Simulation summary

monoclinic Ag3S2SbSe2 in C2
functional: r²SCAN+rVV10
occupied Se 4p band centre relative to the VBM: -2.78 eV
number of electrons in occupied 3p states per S atom: 4.7
occupied S 3p band centre relative to the VBM: -3.24 eV

AgGaTe2 (110) (I-42d)/HfSiO4 (110) (I4_1/amd) interface
functional: r²SCAN+rVV10
work of separation: 0.39 J/m2
minimum interfacial distance: 2.00 angstrom
interface dipole barrier: 0.05 eV

cubic Ni3S4Ti in P-43m
functional: r2SCAN
d ln M/d ln V: 1.48
B: 40.8 GPa

tetragonal CaCo4Ge2Sn4 in I-42m
functional: r2SCAN
number of electrons in occupied 3d states per Co atom: 8.1
occupied Co 3d band centre relative to E_F: -1.89 eV
number of electrons in occupied 5s states per Sn atom: 1.5
occupied Sn 5s band centre relative to E_F: -7.82 eV
number of electrons in occupied 5p states per Sn atom: 2.7
occupied Sn 5p band centre relative to E_F: -3.80 eV

monoclinic F6SnU in P2/c
functional: r²SCAN+rVV10
saturation magnetic polarisation J_s: 0.19 T

monoclinic AuPd in C2/m
functional: r2SCAN
4d-projected local density of states at the Fermi level per eV per palladium atom: 0.76
5d-projected local density of states at the Fermi level per eV per gold atom: 0.14

rhombohedral LaMgNi2 in R-3m
functional: SevenNet-l3i5 (machine-learned potential)
wavenumber of the lowest-lying optical phonon at the Brillouin zone centre (negative if imaginary): 87.65 cm-1

triclinic Tl4H4Te2O10·10H2O in P-1
functional: r²SCAN+rVV10
number of electrons in occupied 6s states per Tl atom: 1.9
occupied Tl 6s band centre relative to the VBM: -2.29 eV
number of electrons in occupied 6p states per Tl atom: 0.5
occupied Tl 6p band centre relative to the VBM: -2.60 eV
number of electrons in occupied 1s states per H atom: 0.4
occupied H 1s band centre relative to the VBM: -6.60 eV

tetragonal Ba3H2O5Sc2 in I4/mmm, at 600 kelvin
functional: r2SCAN
median heat-carrier MFP: 30 nm
median velocity of the phonons responsible for heat conduction: 2.6 km s⁻¹
median phonon scattering time for heat-carrying modes: 9.3 ps

monoclinic BaCuS3(1 0 0) surface in P2_1, terminated by S over Ba
functional: r²SCAN+rVV10
mean in-plane tensile surface stress: 0.0 N/m

amorphous SiYON (27.9 at.% Si, 12.5 at.% Y, 29.8 at.% O and 29.8 at.% N)
functional: r²SCAN+rVV10
remark: a learned potential made the glass
minimum thermal conductivity κ_min at room temperature from the Cahill model: 1.2 W/m·K
Cahill–Pohl κ_min in the high-temperature limit: 1.5 W/m·K
longitudinal sound speed c_L: 6.87 km s⁻¹
transverse acoustic velocity: 3.80 km s⁻¹

rhombohedral Cl6ReSr in R-3
functional: r²SCAN+rVV10
enthalpy of formation: -1.6 eV per atom

hexagonal Al2NiPtTi2 in P-6m2
functional: r2SCAN
net spin moment: 0.0 μ_B/atom

trigonal FrO8ScSe2 in P-3, Zn at the Sc position
functional: r²SCAN with HSE06 band edges
remark: further charges may be stable
PL FWHM (300 K, electron capture, initial charge 0): 0.78 eV

cubic N12P6SZn4 in I-43m
functional: r2SCAN
remark: signs depend on the cell's orientation
r41 (ionic): -0.13 pm/V

orthorhombic La3PdSi3 in Imm2
functional: r2SCAN
plasma frequency: 1.85 eV
root-mean-square Fermi velocity: 2.53 ×10⁵ m/s
electrical resistivity times electron MFP: 41.1 ×10⁻¹⁶ Ω m²
min. plasma freq.: 0.83 eV
max. plasma freq.: 2.43 eV
product of bulk resistivity and mean free path (ρ_0λ) along the optimal axis: 26.1 ×10⁻¹⁶ Ω m²

tetragonal AuBaPRu in P4/nmm
functional: r2SCAN
number of electrons in occupied 5p states per Ba atom: 6.0
occupied Ba 5p band centre relative to E_F: -14.10 eV
number of electrons in occupied 4d states per Ru atom: 7.6
occupied Ru 4d band centre relative to E_F: -2.90 eV
number of electrons in occupied 5d states per Au atom: 9.8
occupied Au 5d band centre relative to E_F: -4.45 eV

orthorhombic Au2O3 in Fdd2
functional: HSE06
calculated minimum direct energy gap: 2.81 eV
calculated band gap with SOC: 2.51 eV
calculated direct band gap with SOC: 2.74 eV

elpasolite F6InNaRb2
functional: r2SCAN
wavenumber of the lowest-lying optical phonon at the Brillouin zone centre (negative if imaginary): 45.07 cm-1

Rh3CuIn2 in P4/mmm
functional: r2SCAN
elastic modulus c11: 236 GPa
elastic modulus c12: 156 GPa
elastic modulus c13: 150 GPa
elastic modulus c33: 264 GPa
elastic modulus c44: 97.4 GPa
elastic modulus c66: 105 GPa

triclinic C2Ca2I in P-1
functional: r2SCAN
average Ca Bader charge: 1.46 e
average C Bader charge: -1.03 e
average I Bader charge: -0.85 e

tetragonal Ir2SiV in P4/mmm
functional: r2SCAN
perceptual lightness L*: 77
redness (a*): -2
b* (CIELAB color): 2
C* (CIELAB color): 3

C11H10Cl2CuIN2S2 in P-1, (100) surface, ending in Cl over H
functional: r²SCAN+rVV10
surface formation energy: 0.2 J/m2

orthorhombic Bi3IrO7 in Cmcm
functional: r2SCAN
remark: the magnetic order is undecided
maximum magnetic moment on an individual atom: 0.29 μ_B
saturation magnetic polarisation J_s: 0.06 T
absolute value of the spin polarization at E_F: 14 %
E(lowest non-FM order) − E(FM): -1 meV per magnetic atom

monoclinic F5Na2Ti in P2_1/c
functional: r²SCAN+U
hull distance: 8 meV atom⁻¹
theoretical density: 3.00 g/cm³

film of Ga (010) on La-terminated La2SiO5 (010)
functional: r²SCAN+rVV10 with HSE06 band edges
Schottky barrier to the conduction band: 2.48 eV

InOsO4 in P21/c
functional: r2SCAN
elastic shear modulus: 71 GPa
Young's modulus: 188 GPa

orthorhombic ordered Hg0.5Zn0.5Se in Pna2_1, Cr at the Zn position
functional: HSE06
trap level E_t − E_v (+/0): 0.52 eV
trap depth E_c − E_t (+/0): 0.55 eV

monoclinic Mg2S3Zn in Cc
functional: r2SCAN
dominant Raman mode frequency: 106 cm-1
integrated intensity of the strongest Raman line as a percentage of the total: 24
scattering efficiency of the strongest Raman line: 9.8 ×10⁻⁹ per cm per sr
total Raman scattering efficiency: 42 ×10⁻⁹ per cm per sr
directionally averaged high-frequency permittivity: 4.24

tetragonal GaPd12Sc3 in P4/mmm
functional: r2SCAN
number of electrons in occupied 4p states per Ga atom: 1.9
occupied Ga 4p band centre relative to E_F: -3.89 eV

V5Cr4Fe in P4/mmm
functional: r2SCAN
elastic modulus c11: 281 GPa
elastic modulus c12: 54.8 GPa
elastic modulus c13: 62.8 GPa
elastic modulus c33: 288 GPa
elastic modulus c44: 50.5 GPa
elastic modulus c66: 62.6 GPa

MgSb2O6 (100) (P4_2/mnm) with a KAs (001) (P2_12_12_1) overlayer
functional: r²SCAN+rVV10 with HSE06 band edges
E_v(KAs) - E_v(MgSb2O6): 3.30 eV
E_c(KAs) - E_c(MgSb2O6): 1.38 eV